{"formula": "TiRuO₄", "sg": "P2₁/c", "xc": "r2SCAN", "total spin moment per formula unit [μB]": 0.00}
{"formula": "MgMnIn₄Se₈", "sg": "R3m", "xc": "HSE06", "remark": "other calculations of this phase find no net moment", "total magnetic moment per formula unit [μB]": 5.00}
{"formula": "ZrNi₃Ge₂", "sg": "C2/m", "xc": "PBEsol", "net magnetic moment [μB per formula unit]": 0.00}
{"formula": "UHf₂O₆", "sg": "C2/m", "xc": "PBEsol+SOC", "remark": "another spin order may be lower", "M_tot per f.u. [μB]": 1.66}
{"formula": "EuTa₆O₁₆", "sg": "Amm2", "xc": "r2SCAN", "magnetic moment [μB/formula unit]": 6.96}
{"formula": "GdScTa₂B₆", "sg": "Pmn2₁", "xc": "r2SCAN", "net moment [μB/formula unit]": 7.36}
{"formula": "Be(BF₄)F", "sg": "P2₁", "xc": "r2SCAN+rVV10", "magnetic moment [μB per formula unit]": 0.00}
{"formula": "AgBiHgI₆", "sg": "C2", "xc": "r2SCAN+rVV10", "net moment [μB/formula unit]": 0.00}